[r2SCAN+rVV10] PdCs5O2Se (P4/mmm): nearest-neighbour Pd–O distance = 1.93 Å, nearest-neighbour Cs–O distance = 2.91 Å, nearest-neighbour Cs–Se distance = 3.85 Å
[RPA@PBEsol] Al3RhCo2 (P4/mmm) (remark: doubtful: it includes the strain energy of another functional's geometry): formation enthalpy = -0.69 eV per atom
[r2SCAN+DMFT at 600 K with a fixed double counting] FeTe2 (P-3m1), double counting: fixed, bands: r2scan, kelvin: 600: magnetic-ion contribution to the states at the poorer edge of the DMFT gap (0 if there is no gap or a wide band sets it) = 0.00 %
[HSE06] Cu3BiS3 (P2_12_12_1), S interstitial (remark: further charges may be stable): (0/−2) thermodynamic transition level above the valence band edge = 1.34 eV, (0/−2) thermodynamic transition level below the conduction band edge = 0.37 eV
[HSE06] 2H-WSe2 (P63/mmc), O on Se's site next to Ta on W's site (remark: shallow levels aren't counted): most positive stable charge state = 0 e, most negative thermodynamically stable charge state = -1 e
[r2SCAN] Mn2CoSe4 (C2/m): mean net atomic charge of Co from Bader analysis = 0.61 e, mean net atomic charge of Mn from Bader analysis = 1.16 e, mean net atomic charge of Se from Bader analysis = -0.73 e
[r2SCAN] PdZn11In (C2/m): formation enthalpy = -0.05 eV per atom
[DD-RSH-CAM] MgSi2B12 (Pnma), P replacing Si, Wyckoff 4c, x = 0.42, y = 0.25, z = 0.1: (+1/0) thermodynamic transition level above the valence band edge = 2.65 eV, (+1/0) thermodynamic transition level below the conduction band edge = 0.09 eV